the junction between Ge₀.₆₅₆₂₅Si₀.₃₄₃₇₅ and Ge on Si(001) was studied in HSE06+SOC, where its E_c(second layer) - E_c(first layer) equals 0.156 eV, its E_v(first layer) - E_v(second layer) equals -0.369 eV, its calculated bandgap of the first layer equals 0.668 eV and its calculated bandgap of the second layer equals 0.455 eV.

the junction between Ge0.1875Si0.8125 and Si on Ge0.1875Si0.8125(001) was studied in HSE06+SOC, where its E_c(second layer) - E_c(first layer) equals -0.146 eV, its E_v(first layer) - E_v(second layer) equals 0.107 eV, its calculated bandgap of the first layer equals 1.04 eV and its calculated bandgap of the second layer equals 1.00 eV.

Within HSE06+SOC, Si0.40625Ge0.59375/Si on Si(001) is found to have an E_c(second layer) - E_c(first layer) of -0.210 eV, an E_v(first layer) - E_v(second layer) of 0.619 eV, a calculated bandgap of the first layer of 0.713 eV and a calculated bandgap of the second layer of 1.12 eV.

the junction between MgTe₀.₀₆₂₅S₀.₉₃₇₅ and Zn₀.₃₁₂₅Cd₀.₆₈₇₅S₀.₆₂₅Se₀.₃₁₂₅Te₀.₀₆₂₅ on CdS(001) was studied in HSE06+SOC, where its E_c(second layer) - E_c(first layer) equals -1.172 eV, its E_v(first layer) - E_v(second layer) equals -0.614 eV, its calculated bandgap of the first layer equals 3.530 eV and its calculated bandgap of the second layer equals 1.743 eV.

β-Al1.5In0.25Ga0.25O3/β-Al0.5Ga1.5O3 on β-Ga2O3(010) was studied in a dielectric-dependent hybrid+SOC, where its E_c(second layer) - E_c(first layer) equals -0.456 eV, its calculated bandgap of the first layer equals 6.176 eV and its calculated bandgap of the second layer equals 5.440 eV.

Within HSE06+SOC, the junction between Ga₀.₁₈₇₅Al₀.₈₁₂₅Sb and AlSb₀.₆₈₇₅As₀.₃₁₂₅ on InAs(001) is found to have an E_c(second layer) - E_c(first layer) of -0.160 eV, an E_v(first layer) - E_v(second layer) of 0.226 eV, a calculated bandgap of the first layer of 1.335 eV and a calculated bandgap of the second layer of 1.401 eV.

the junction between Al₀.₈₇₅In₀.₁₂₅As and Al₀.₁₂₅In₀.₈₇₅P on GaAs₀.₆₈₇₅Sb₀.₃₁₂₅(001) was studied in HSE06+SOC, where its E_c(second layer) - E_c(first layer) equals -0.241 eV, its E_v(first layer) - E_v(second layer) equals 0.089 eV, its calculated bandgap of the first layer equals 1.831 eV and its calculated bandgap of the second layer equals 1.679 eV.

Within HSE06+SOC, the junction between AlSb₀.₄₃₇₅As₀.₅₆₂₅ and GaSb₀.₇₅As₀.₂₅ on InP(001) is found to have an E_c(second layer) - E_c(first layer) of -0.155 eV, an E_v(first layer) - E_v(second layer) of -0.764 eV, a calculated bandgap of the first layer of 1.553 eV and a calculated bandgap of the second layer of 0.634 eV.

AlAs0.0625Sb0.9375/InAs0.6875Sb0.3125 on InAs(001) was studied in HSE06+SOC, where its E_c(second layer) - E_c(first layer) equals -1.275 eV and its calculated bandgap of the first layer equals 1.465 eV.

Within HSE06+SOC, Hg0.1875Zn0.8125S0.4375Se0.5625/Zn0.1875Mg0.8125S0.875Se0.125 on GaAs(110) is found to have an E_c(second layer) - E_c(first layer) of 0.874 eV, an E_v(first layer) - E_v(second layer) of 1.114 eV, a calculated bandgap of the first layer of 1.951 eV and a calculated bandgap of the second layer of 3.939 eV.

Within HSE06+SOC, the junction between Ge₀.₇₅Si₀.₂₅ and Si on Si(001) is found to have an E_c(second layer) - E_c(first layer) of -0.272 eV, an E_v(first layer) - E_v(second layer) of 0.786 eV, a calculated bandgap of the first layer of 0.608 eV and a calculated bandgap of the second layer of 1.12 eV.

In0.1875Al0.5Ga0.3125Sb/In0.0625Al0.75Ga0.1875Sb on GaSb(001) was studied in HSE06+SOC, where its E_c(second layer) - E_c(first layer) equals 0.048 eV, its E_v(first layer) - E_v(second layer) equals 0.144 eV, its calculated bandgap of the first layer equals 1.125 eV and its calculated bandgap of the second layer equals 1.317 eV.